Simulation summary

We ran G₀W₀@r²SCAN, before the exciton on TlHo2As3O12 (Fddd, No. 70) (remark: 4f levels left out) and found that its computed G₀W₀ quasiparticle gap (excitonic effects neglected) is 4.88 eV.
When gallium(III) iodate (Ga(IO3)3) (P6_3, No. 173) is calculated with G₀W₀@r²SCAN, before the exciton, the computed G₀W₀ quasiparticle gap (excitonic effects neglected) is 5.67 eV.